{"formula": "Ba2YbTaO6", "sg": "Fm-3m", "xc": "HSEsol", "magnetic moment [μB/formula unit]": 1.0}
{"formula": "YMn2Si2", "sg": "Fmmm", "xc": "HISS", "remark": "another spin order may be lower", "magnetic moment [μB per formula unit]": 7.99}